{"formula": "RuNb₂Si₂", "sg": "P4/mbm", "xc": "PBEsol+DMFT", "electronic specific-heat coefficient γ [mJ/(mol K²)]": 1.410}